First-principles data

- trigonal ScMg2Rh3 (P-3m1, No. 164): r²SCAN temperature coefficient of resistance (TCR) at 300 K 0.36 % per K, electrical resistivity at 77 K 0.67 μΩ-cm, 8 nm wire resistivity at 300 K along the best of three axes 18 μΩ-cm, 300 K current-weighted mean free path of conduction electrons 24 nm, Drude relaxation time at 300 K 31 fs, electronic part of the thermal conductivity at 300 K derived from the electrical resistivity via the W–F law 170 W/(m K)
- rhombohedral Zr5C4N (R-3m, No. 166): r²SCAN temperature coefficient of resistance (TCR) at 300 K 0.50 % per K, electrical resistivity at 77 K 1.2 μΩ-cm, 8 nm wire resistivity at 300 K along the best of three axes 44 μΩ-cm, 300 K current-weighted mean free path of conduction electrons 13 nm, Drude relaxation time at 300 K 15 fs, electronic part of the thermal conductivity at 300 K derived from the electrical resistivity via the W–F law 35 W/(m K)
- hexagonal NaPt3B (P6/mmm, No. 191): r²SCAN temperature coefficient of resistance (TCR) at 300 K 0.37 % per K, electrical resistivity at 77 K 1.5 μΩ-cm, 8 nm wire resistivity at 300 K along the best of three axes 14 μΩ-cm, 300 K current-weighted mean free path of conduction electrons 18 nm, Drude relaxation time at 300 K 21 fs, electronic part of the thermal conductivity at 300 K derived from the electrical resistivity via the W–F law 92 W/(m K)
- La3Ir2B2N3 (I4/mmm): PBEsol + SOC temperature coefficient of resistance (TCR) at 300 K 0.42 % per K, electrical resistivity at 77 K 5.2 μΩ-cm, 8 nm wire resistivity at 300 K along the best of three axes 62 μΩ-cm, 300 K current-weighted mean free path of conduction electrons 7.2 nm, Drude relaxation time at 300 K 14 fs, electronic part of the thermal conductivity at 300 K derived from the electrical resistivity via the W–F law 16 W/(m K)